tetragonal AgCuSn (space group I4/mmm, #139); DFT-HSE06; D(E) averaged from about 0.2 eV below to about 0.2 eV above EF: 0.252 states/eV per atom